Computed values

According to r²SCAN+rVV10, orthorhombic Br2 Cl1 In1 Sn1 in Imm2 has a nearest-neighbour In–Cl distance of 2.63 Å, a nearest-neighbour In–Sn distance of 2.94 Å and a nearest-neighbour Sn–Br distance of 2.99 Å.
According to r²SCAN+rVV10, monoclinic Sb1 Si1 in C2/m has a CBM effective mass of 0.29 m_e.
According to r²SCAN shifted to the HSE06 gap, trigonal F6 Hg1 Li1 Rh1 in P-31c has a RI (long-wavelength limit) of 1.73, an electronic dielectric constant of 3.00, a real part of the complex refractive index at 589 nm of 1.78, a birefringence Δn at long wavelengths of 0.007, a birefringence (λ = 589 nm) of 0.013 and an Abbe number (ν_d) of 20.
At the DFT (r2SCAN) level, orthorhombic In1 Pd1 Sr1 in Pbcm shows an enthalpy of formation of -0.68 eV/atom.
At the r²SCAN+rVV10 level, monoclinic Cr2 Te4 Tl1 in C2/m shows a density of 6.43 g/cm³, an E_compound − E_competing phases of 18 meV/atom, a cohesive energy per atom of 3.23 eV/atom and an electronic DOS g(E_F) of 0.30 per eV per atom.
At the r²SCAN+U level, NiAlIrO6 in P-31c shows an incompressibility of 160 GPa.
At the DFT (r2SCAN) level, monoclinic Cu1 F4 Li1 in C2/m shows an enthalpy of formation of -2.13 eV/atom.
At the DFT (r2SCAN) level, CaAu2Si in Cmcm shows a V_zz(Ca) of -1.30 ×10²¹ V/m², a Ca-site field-gradient asymmetry parameter of 0.60, a magnitude of the Ca quadrupole coupling constant of 1.28 MHz, a max. NQR freq. (Ca) of 0.265 MHz and a V_zz(Si) of 1.41 ×10²¹ V/m².